Computed values

According to DFT-r2SCAN, η-Ti₄Ni₂O has a unit cell volume of 1437 Å³ and a number of atoms in the cell of 112.
According to r2SCAN+rVV10, Ag3VO4 (space group I-42m) has a unit cell volume (Z = 2) of 238.6 Å³.
At the DFT-r2SCAN level, In4Sn4Bi3Sb (space group P-43m) shows a unit cell volume of 400.0 Å³ and a number of atoms in the cell of 12.
At the r2SCAN+rVV10 level, Co3InN (space group Pm-3m) shows a unit cell volume (Z = 1) of 55.30 Å³.
At the r2SCAN+rVV10 level, Pb₃SbBr₃ (space group P2₁/m) shows a unit cell volume (Z = 2) of 488.6 Å³.
At the DFT-r2SCAN level, Li2MgGeO4 (space group C2221) shows a unit cell volume of 361.6 Å³ and a number of atoms in the cell of 32.
According to r2SCAN+rVV10, C12H12DyNaO12 (space group C2221) has a unit cell volume of 1517 Å³, a number of formula units Z of 4 and a volume per atom of 9.980 Å³.
According to optPBE-vdW, W₂O₂Cl₃F₃ (space group Pm) has a unit cell volume of 206.3 Å³, a number of atoms in the cell of 10 and a volume per atom of 20.63 Å³.
According to MACE-MPA-0 (machine-learned potential), antimony orthophosphate (space group Cmcm) has a unit cell volume (24 atoms) of 360.3 Å³.
At the DFT-PBE level, Pt₂Cd₂TlIn (space group P-4m2) shows a unit cell volume of 137.9 Å³ and a number of atoms in the cell of 6.
According to HSEsol, Li₂HgS₂ (space group P-4m2) has a unit cell volume of 190.8 Å³ and a number of formula units Z of 2.
At the DFT-PBE level, WMoO4 (space group Cmmm) shows a unit cell volume of 134.4 Å³, a number of formula units Z of 2 and a volume per atom of 11.20 Å³.
At the DFT-PBEsol level, Cu2HgZrSe2Te2 (space group Fmm2) shows a unit cell volume of 843.8 Å³ and a number of atoms in the cell of 32.
At the DFT-PBE level, Mn (space group Im-3m) (remark: not the ground state) shows a unit cell volume (2 atoms) of 21.90 Å³.
According to DFT-r2SCAN, Y₂RuAuC (space group P4/mmm) has a unit cell volume of 95.50 Å³ and a number of formula units Z of 1.
According to DFT-r2SCAN, cubic perovskite CsCdBr3 (space group Pm-3m) has a unit cell volume of 170.5 Å³ and a number of formula units Z of 1.
According to EAM (force field), FeCo₃ (space group Pmmm) has a unit cell volume of 44.92 Å³ and a number of formula units Z of 1.
According to DFT-r2SCAN, InNiO₃ (space group R3c) has a unit cell volume (hexagonal axes) of 314.5 Å³ and a number of formula units Z of 6.
According to r2SCAN+rVV10, Sc₂VTe₅ (space group R-3m) has a unit cell volume (hexagonal axes, Z = 3) of 699.8 Å³ and a volume per atom of 29.16 Å³.
According to HSE12s, B2 CoFe (space group Pm-3m) has a unit cell volume (2 atoms) of 24.27 Å³.
At the PET-OMat-S (machine-learned potential) level, rock-salt uranium monoantimonide shows a unit cell volume (Z = 4) of 240.4 Å³.
At the DFT-r2SCAN level, RhCuZnGa (space group F-43m) shows a unit cell volume (Z = 4) of 210.2 Å³.
According to DFT-r2SCAN, Fe₂BP₃O₁₂ (space group P6₃/m) has a unit cell volume (36 atoms) of 415.4 Å³ and a volume per atom of 11.54 Å³.
According to r2SCAN+rVV10, SrSnS₂ (space group P4₁2₁2) has a unit cell volume (32 atoms) of 837.4 Å³.